First-principles data

Cr<sub>2</sub>CoNi<sub>6</sub> (Fmmm, #69) / DFT (r2SCAN) / stiffness coefficient c<sub>44</sub> 135 GPa / stiffness coefficient c<sub>55</sub> 145 GPa / stiffness coefficient c<sub>66</sub> 145 GPa
Gd<sub>2</sub>NBr<sub>3</sub> (P-1, #2) / r²SCAN+rVV10 / stiffness coefficient c<sub>11</sub> 60.0 GPa / stiffness coefficient c<sub>12</sub> 15.2 GPa / stiffness coefficient c<sub>13</sub> 32.3 GPa / stiffness coefficient c<sub>22</sub> 58.3 GPa / stiffness coefficient c<sub>23</sub> 30.0 GPa / stiffness coefficient c<sub>33</sub> 67.5 GPa
Zr<sub>3</sub>Ni<sub>4</sub>As<sub>4</sub> (Pm, #6) / DFT (r2SCAN) / stiffness coefficient c<sub>11</sub> 218 GPa / stiffness coefficient c<sub>12</sub> 95.2 GPa / stiffness coefficient c<sub>13</sub> 98.2 GPa / stiffness coefficient c<sub>22</sub> 229 GPa / stiffness coefficient c<sub>23</sub> 110 GPa / stiffness coefficient c<sub>33</sub> 248 GPa
Y4ZrAs5 (I4/m) / DFT (r2SCAN) / stiffness coefficient c<sub>11</sub> 198 GPa / stiffness coefficient c<sub>12</sub> 44.9 GPa / stiffness coefficient c<sub>13</sub> 28.5 GPa / stiffness coefficient c<sub>33</sub> 212 GPa / stiffness coefficient c<sub>44</sub> 47.1 GPa / stiffness coefficient c<sub>66</sub> 63.5 GPa
RuRh<sub>2</sub>IrGa<sub>4</sub> (R-3m, #166) / DFT (r2SCAN) / stiffness coefficient c<sub>11</sub> 354 GPa / stiffness coefficient c<sub>12</sub> 160 GPa / stiffness coefficient c<sub>13</sub> 164 GPa / stiffness coefficient c<sub>33</sub> 349 GPa / stiffness coefficient c<sub>44</sub> 101 GPa / stiffness coefficient c<sub>14</sub> 5.4 GPa
Pd<sub>5</sub>Al (Pnma, #62) / DFT (r2SCAN) / stiffness coefficient c<sub>11</sub> 271 GPa / stiffness coefficient c<sub>12</sub> 158 GPa / stiffness coefficient c<sub>13</sub> 105 GPa / stiffness coefficient c<sub>22</sub> 228 GPa / stiffness coefficient c<sub>23</sub> 152 GPa / stiffness coefficient c<sub>33</sub> 274 GPa
LaMgAuGa (F-43m, #216) / DFT (r2SCAN) / stiffness coefficient c<sub>11</sub> 94.1 GPa / stiffness coefficient c<sub>12</sub> 55.8 GPa / stiffness coefficient c<sub>44</sub> 18.4 GPa
Cu<sub>2</sub>WO<sub>4</sub> (P-1, #2) / DFT (r2SCAN) / stiffness coefficient c<sub>11</sub> 190 GPa / stiffness coefficient c<sub>12</sub> 56.8 GPa / stiffness coefficient c<sub>13</sub> 65.8 GPa / stiffness coefficient c<sub>22</sub> 70.0 GPa / stiffness coefficient c<sub>23</sub> 40.4 GPa / stiffness coefficient c<sub>33</sub> 106 GPa
C18H10F12I2N2 (P-1) / r²SCAN+rVV10 / stiffness coefficient c<sub>44</sub> 12.6 GPa / stiffness coefficient c<sub>55</sub> 7.8 GPa / stiffness coefficient c<sub>66</sub> 10.9 GPa / stiffness coefficient c<sub>14</sub> 7.0 GPa / stiffness coefficient c<sub>15</sub> -5.3 GPa / stiffness coefficient c<sub>16</sub> -4.8 GPa
rock-salt AgCl (Fm-3m) / DFT (r2SCAN) / stiffness coefficient c<sub>11</sub> 70.1 GPa / stiffness coefficient c<sub>12</sub> 40.7 GPa / stiffness coefficient c<sub>44</sub> 5.6 GPa; vs measured: C11 = 60.1 GPa (single crystal, 293 K, ultrasonic), C12 = 36.2 GPa (NaCl type, single crystal, 298 K), C44 = 6.24 GPa (NaCl type, single crystal, 300 K, adiabatic)
C<sub>10</sub>H<sub>18</sub>N<sub>2</sub>NiO<sub>8</sub> (P2<sub>1</sub>/c, #14) / r²SCAN+rVV10 / stiffness coefficient c<sub>44</sub> 9.3 GPa / stiffness coefficient c<sub>55</sub> 14.1 GPa / stiffness coefficient c<sub>66</sub> 9.3 GPa / stiffness coefficient c<sub>15</sub> -1.9 GPa / stiffness coefficient c<sub>25</sub> -2.3 GPa / stiffness coefficient c<sub>35</sub> -14.2 GPa
ZnInGaTe<sub>2</sub>Se<sub>2</sub> (P1, #1) / r²SCAN+rVV10 / stiffness coefficient c<sub>44</sub> 31.0 GPa / stiffness coefficient c<sub>55</sub> 30.7 GPa / stiffness coefficient c<sub>66</sub> 25.9 GPa / stiffness coefficient c<sub>14</sub> -0.3 GPa / stiffness coefficient c<sub>15</sub> 0.0 GPa / stiffness coefficient c<sub>16</sub> 0.6 GPa
Rb<sub>2</sub>PbThSe<sub>4</sub> (P2/m, #10) / r²SCAN+rVV10 / stiffness coefficient c<sub>46</sub> 9.9 GPa
ThNiIn (P-62m) / DFT (r2SCAN) / stiffness coefficient c<sub>11</sub> 144 GPa / stiffness coefficient c<sub>12</sub> 57.5 GPa / stiffness coefficient c<sub>13</sub> 97.5 GPa / stiffness coefficient c<sub>33</sub> 151 GPa / stiffness coefficient c<sub>44</sub> 56.0 GPa
La4PdAgAu2 (R-3m) / DFT (r2SCAN) / stiffness coefficient c<sub>11</sub> 86.9 GPa / stiffness coefficient c<sub>12</sub> 62.0 GPa / stiffness coefficient c<sub>13</sub> 54.7 GPa / stiffness coefficient c<sub>33</sub> 91.9 GPa / stiffness coefficient c<sub>44</sub> 16.4 GPa / stiffness coefficient c<sub>14</sub> 2.3 GPa
chlorofluoromethane (P2<sub>1</sub>, #4) / r²SCAN+rVV10 / stiffness coefficient c<sub>46</sub> 0.5 GPa
Fe<sub>10</sub>AlB<sub>3</sub> (Fm-3m, #225) / DFT (r2SCAN) / stiffness coefficient c<sub>11</sub> 291 GPa / stiffness coefficient c<sub>12</sub> 135 GPa / stiffness coefficient c<sub>44</sub> 85.7 GPa
Bi<sub>3</sub>In<sub>3</sub>Se<sub>8</sub> (R-3m, #166) / r²SCAN+rVV10 / stiffness coefficient c<sub>11</sub> 69.9 GPa / stiffness coefficient c<sub>12</sub> 54.5 GPa / stiffness coefficient c<sub>13</sub> 43.6 GPa / stiffness coefficient c<sub>33</sub> 56.0 GPa / stiffness coefficient c<sub>44</sub> 9.9 GPa / stiffness coefficient c<sub>14</sub> 2.3 GPa
Au<sub>3</sub>NbTe<sub>2</sub>Se<sub>2</sub> (Cmm2, #35) / r²SCAN+rVV10 / stiffness coefficient c<sub>11</sub> 65.6 GPa / stiffness coefficient c<sub>12</sub> 25.4 GPa / stiffness coefficient c<sub>13</sub> 19.9 GPa / stiffness coefficient c<sub>22</sub> 61.3 GPa / stiffness coefficient c<sub>23</sub> 18.4 GPa / stiffness coefficient c<sub>33</sub> 65.0 GPa
SrRhGa3 (I4mm) / DFT (r2SCAN) / stiffness coefficient c<sub>11</sub> 112 GPa / stiffness coefficient c<sub>12</sub> 33.8 GPa / stiffness coefficient c<sub>13</sub> 64.1 GPa / stiffness coefficient c<sub>33</sub> 124 GPa / stiffness coefficient c<sub>44</sub> 33.9 GPa / stiffness coefficient c<sub>66</sub> 20.9 GPa
Zn<sub>2</sub>V<sub>3</sub>O<sub>8</sub> (C2/m, #12) / r²SCAN+U / stiffness coefficient c<sub>44</sub> 69.3 GPa / stiffness coefficient c<sub>55</sub> 57.8 GPa / stiffness coefficient c<sub>66</sub> 19.6 GPa / stiffness coefficient c<sub>15</sub> 23.9 GPa / stiffness coefficient c<sub>25</sub> -10.5 GPa / stiffness coefficient c<sub>35</sub> -35.4 GPa
Zr<sub>3</sub>Rh<sub>2</sub>IrAl<sub>3</sub> (P-62m, #189) / DFT (r2SCAN) / stiffness coefficient c<sub>11</sub> 225 GPa / stiffness coefficient c<sub>12</sub> 115 GPa / stiffness coefficient c<sub>13</sub> 157 GPa / stiffness coefficient c<sub>33</sub> 173 GPa / stiffness coefficient c<sub>44</sub> 72.1 GPa
SmCuS2 (P21/c) / DFT (r2SCAN) / stiffness coefficient c<sub>44</sub> 47.8 GPa / stiffness coefficient c<sub>55</sub> 39.4 GPa / stiffness coefficient c<sub>66</sub> 55.1 GPa / stiffness coefficient c<sub>15</sub> 5.0 GPa / stiffness coefficient c<sub>25</sub> -1.1 GPa / stiffness coefficient c<sub>35</sub> -6.4 GPa
PtB<sub>2</sub>S<sub>4</sub>O<sub>16</sub> (P-1, #2) / r²SCAN+rVV10 / stiffness coefficient c<sub>11</sub> 29.0 GPa / stiffness coefficient c<sub>12</sub> 10.2 GPa / stiffness coefficient c<sub>13</sub> 18.1 GPa / stiffness coefficient c<sub>22</sub> 88.8 GPa / stiffness coefficient c<sub>23</sub> 36.3 GPa / stiffness coefficient c<sub>33</sub> 73.4 GPa